* ZrWN2 (P-6, No. 174): GGA-PBEsol volume of the conventional unit cell 138.9 Å³, number of atoms in the cell 12
* Hg2SSe (P-4m2, No. 115): GGA-PBEsol volume of the conventional unit cell 106.4 Å³, number of atoms in the cell 4, volume per atom 26.61 Å³
* Sr2ZnAl7 (P-4m2, No. 115): r²SCAN volume of the conventional unit cell 218.4 Å³, number of atoms in the cell 10, volume per atom 21.84 Å³
* Pt9AuSn2 (P4/mmm, No. 123): GGA-PBEsol volume of the conventional unit cell (Z = 1) 190.5 Å³
* SrCa3Mn3TiO12 (Amm2, No. 38): r2SCAN+U volume of the conventional unit cell (40 atoms) 431.2 Å³
* BaLaCuBO5 (P4bm): SevenNet-l3i5 (machine-learned potential) volume of the conventional unit cell 240.6 Å³, number of atoms in the cell 18, volume per atom 13.37 Å³
* CsCdI3 (P6_3/mmc, No. 194): r2SCAN+rVV10 volume of the conventional unit cell 418.4 Å³, number of atoms in the cell 10, volume per atom 41.84 Å³
* InGaSeTe (P3m1): DFT-LDA volume of the conventional unit cell 226.1 Å³, number of formula units Z 2
* V2WMn2 (R-3m, No. 166): HSE volume of the conventional unit cell (hexagonal axes, 15 atoms) 186.9 Å³
* SrLaCdIn (F-43m, No. 216): r²SCAN volume of the conventional unit cell (Z = 4) 509.1 Å³, volume per atom 31.82 Å³
* NbNiP2 (Pnma, No. 62): r²SCAN volume of the conventional unit cell 219.4 Å³, number of atoms in the cell 16
* CaCdO2 (P4/mmm): GGA-PBEsol volume of the conventional unit cell (4 atoms) 52.69 Å³
* SrMn2P2 (I4/mmm, No. 139): r2SCANh volume of the conventional unit cell (10 atoms) 204.4 Å³, volume per atom 20.44 Å³
* FeGe2 (I4/mcm, No. 140): GGA-PBEsol (remark: not the ground state) volume of the conventional unit cell 164.6 Å³, number of atoms in the cell 12
* SnF2 (Fm-3m, No. 225): MS2 volume of the conventional unit cell 194.4 Å³, number of formula units Z 4
* Pb2TiBiO6 (Fm-3m, No. 225): SevenNet-0 (machine-learned potential) volume of the conventional unit cell 580.4 Å³, number of formula units Z 4, volume per atom 14.51 Å³
* TiCl4 (P2_1/c, No. 14): vdW-DF-cx volume of the conventional unit cell 642.0 Å³, number of formula units Z 4, volume per atom 32.10 Å³
* tetragonal SrZrO3 (I4/mcm, No. 140): mBEEF volume of the conventional unit cell 280.4 Å³, number of formula units Z 4, volume per atom 14.02 Å³
* LaCoNi (Imma, No. 74): r²SCAN volume of the conventional unit cell 234.1 Å³, number of formula units Z 4
* bcc Na: optB88-vdW volume of the conventional unit cell (2 atoms) 71.29 Å³
* ScHfCuZn (F-43m, No. 216): GGA-PBEsol volume of the conventional unit cell (Z = 4) 272.8 Å³, volume per atom 17.05 Å³
* TaAsP (P4/nmm): r²SCAN volume of the conventional unit cell 97.15 Å³, number of formula units Z 2, volume per atom 16.19 Å³
* AgScTe2 (R-3m, No. 166): r2SCAN+rVV10 volume of the conventional unit cell (hexagonal axes, 12 atoms) 316.9 Å³, volume per atom 26.41 Å³
* In2Al3P4Sb (R3m): r2SCAN+D3(BJ) volume of the conventional unit cell (hexagonal axes) 718.1 Å³, number of formula units Z 3